formula; symmetry; theory; result
yttrium aluminum nitride (Y3AlN4); No. 160; r2SCAN; "unit-cell volume (hexagonal axes) 391.5 Å³; number of formula units Z 3; volume per atom 16.31 Å³"
Au-Cu-Al compound AuCuAl2; No. 11; PBEsol; "unit cell volume 123.8 Å³; number of atoms in the cell 8"
MoAlB MAB phase; Cmcm; r2SCAN+rVV10; unit cell volume (12 atoms) 138.0 Å³
indium gallium nitride (In2GaN3); No. 156; GFN1-xTB (tight binding); "unit cell volume 188.8 Å³; number of formula units Z 2"
barium silver arsenide (BaAg2As2); No. 139; optB86b-vdW; "unit-cell volume 232.7 Å³; number of formula units Z 2; volume per atom 23.27 Å³"
TlAlF4; I4/mcm; PBEsol; "unit cell volume 330.3 Å³; number of atoms in the cell 24"
Pd-Au-Cu-Sn compound PdAuCuSn2; No. 156; PET-OMAD-S (machine-learned potential); "conventional cell volume 186.2 Å³; number of atoms in the cell 10; volume per atom 18.62 Å³"
Pt3Ir; P-6m2; PBEsol; cell volume V (4 atoms) 59.52 Å³
Ti2W2N3; I4/mmm; HSE06; "volume of the conventional unit cell (Z = 2) 147.0 Å³; volume per atom 10.50 Å³"
barium lead tungsten oxide (Ba2PbWO6); No. 87; SevenNet-0 (machine-learned potential); unit cell volume (Z = 2) 336.0 Å³
Ge4S7O; P1; LDA; "cell volume (Z = 1) 249.9 Å³; volume per atom 20.82 Å³"
ordered In0.5Ga0.5Sb; No. 160; r2SCAN; "cell volume (hexagonal axes, 24 atoms) 768.8 Å³; volume per atom 32.03 Å³"